Calculated properties

Crystal & Space group & Method & Remark & Result \\
\hline
rhombohedral PbSSeSr & No. 160 & PBEsol & - & unit cell volume (hexagonal axes) 334.0 Å³; number of atoms in the cell 12 \\
tetragonal Ba3O6Sc2 & No. 139 & optB86b-vdW & - & volume of the unit cell 365.4 Å³; number of atoms in the cell 22 \\
Ti2SiN4 & Pmma & r2SCAN+rVV10 & - & unit cell volume (14 atoms) 139.6 Å³; volume per atom 9.970 Å³ \\
triclinic CoCu4Ni3V4 & No. 2 & r2SCAN & - & cell volume V (24 atoms) 280.3 Å³ \\
elpasolite CuF6NaRb2 & - & PBEsol & - & unit cell volume (40 atoms) 590.1 Å³ \\
triclinic F11Li4OV3 & No. 1 & r2SCAN+U & - & conventional cell volume 197.4 Å³; number of atoms in the cell 19 \\
Rb2ZrS4 & Pbca & r2SCAN+rVV10 & - & volume of the conventional unit cell 1549 Å³; number of atoms in the cell 56; volume per atom 27.66 Å³ \\
tetragonal OScTaZr2 & No. 123 & r2SCAN & - & volume of the unit cell (5 atoms) 88.15 Å³; volume per atom 17.63 Å³ \\
wolframite-type ScTaO4 & P2/c & SevenNet-l3i5 (machine-learned potential) & - & unit cell volume 143.8 Å³; number of formula units Z 2 \\
monoclinic Ba2PbS3SrTe & No. 6 & r2SCAN & - & cell volume (Z = 1) 261.6 Å³ \\
rhombohedral InSe8Ta4 & No. 160 & r2SCAN & - & unit cell volume (hexagonal axes, 39 atoms) 890.8 Å³ \\
orthorhombic La4N2S3 & No. 58 & MACE-MPA-0+D3(BJ) (machine-learned potential) & doubtful: it relaxed to a cell whose proportions differ from the given one's by over 8% & conventional cell volume 406.6 Å³; number of atoms in the cell 18 \\
ottemannite S3Sn2 & - & HSE06 & - & unit-cell volume (20 atoms) 505.6 Å³ \\
tetragonal Ca3Mg4 & No. 139 & r2SCAN & - & unit cell volume 423.1 Å³; number of atoms in the cell 14 \\
monoclinic CuO & - & HSE06 & - & unit cell volume (Z = 4) 86.72 Å³ \\
Ru2Cu3PtAl6 & P4/mmm & HSE06 & - & cell volume V 161.1 Å³; number of atoms in the cell 12 \\
tetragonal S2Si & No. 122 & HSE06 & - & cell volume V (Z = 4) 271.2 Å³ \\
tetragonal As2GeSiTe4Zr4 & No. 121 & rev-vdW-DF2 & - & volume of the unit cell (24 atoms) 523.3 Å³ \\
Li4WO5 & P-1 & r2SCAN & - & unit-cell volume (20 atoms) 176.8 Å³ \\
trigonal Ga2GeRu2 & No. 164 & r2SCAN & - & unit cell volume (Z = 1) 77.42 Å³ \\
trigonal TaTi & No. 164 & PET-OMAD-S (machine-learned potential) & - & volume of the conventional unit cell (4 atoms) 69.84 Å³ \\
Ag2Re3Se6 & C2/c & r2SCAN & - & cell volume (Z = 8) 2165 Å³ \\
tetragonal CoCu3Pt4 & No. 123 & MACE-MPA-0 (machine-learned potential) & - & unit-cell volume (Z = 1) 110.1 Å³ \\
hexagonal AlNiY & No. 189 & vdW-DF2 & - & unit cell volume 172.5 Å³; number of formula units Z 3; volume per atom 19.17 Å³ \\